rhombohedral Li₂GeTeO₆ (R3)
functional: r²SCAN
density of states effective mass for electrons: 0.56 m_e
conduction-band effective DOS at 300 K: 1e+19 cm^-3
energy separation to the next conduction band: 3.09 eV
hole mass: 6.1 m_e
valence-band density-of-states effective mass: 18 m_e
VB effective density of states at 300 K: 1.9e+21 cm^-3

Y3RhIn3Ge2 (P-62m)
functional: r²SCAN
minimum rhodium–indium bond distance d_min: 2.78 Å
minimum indium–germanium bond distance d_min: 2.81 Å
minimum yttrium–rhodium bond distance d_min: 2.96 Å

tetragonal LaZnGa₂Al (I-4m2)
functional: r²SCAN
mean Bader effective charge QB of La: 1.42 e
mean Bader effective charge QB of Zn: -0.21 e
mean Bader effective charge QB of Ga: -1.15 e
mean Bader effective charge QB of Al: 1.10 e

monoclinic C₁₂H₁₆N₄Na (C2/c)
functional: r2SCAN+rVV10 shifted to the HSE06 gap
α_dir(589 nm): 3.7 per μm

Cs4MnSb2Br12 (R-3m)
functional: HSE
computed energy gap: 2.66 eV

cubic Rb₂LiLuBr₆ (Fm-3m)
functional: r2SCAN+rVV10
G: 13.0 GPa
elastic modulus (E): 32.9 GPa
Poisson's ratio ν: 0.26
density ρ: 4.43 g/cm³
bulk modulus: 23.2 GPa
Ranganathan–Ostoja-Starzewski anisotropy index: 0.00

K2ThF6 (P-62m)
functional: r²SCAN
remark: signs depend on the cell's orientation
electronic EO coefficient r11^el: 0.34 pm/V

rhombohedral Ta₂MoFe₆ (R-3m)
functional: r²SCAN
incompressibility: 194 GPa

rhombohedral HgW₂Se₂S₂ (R-3m)
functional: r²SCAN
G: 23 GPa
elastic modulus (E): 58 GPa

MgPdO3 (R3c)
functional: r²SCAN
ion-clamped dielectric constant: 10.7
ε_ionic: 3.79
refractive index (RI): 3.28
Δn: 0.201
below-bandgap Fresnel reflectance: 0.283
electronic polarizability volume: 9.44 Å³ per formula unit

rhombohedral K₈OBr₃Cl₃ (R-3m)
functional: r2SCAN+rVV10
computed energy gap: 2.14 eV

orthorhombic CdZnO₂ (010) (Pna2₁), slab thickness = 10.3 Å
functional: DFT-LDA
E_vac − E_CBM: 5.49 eV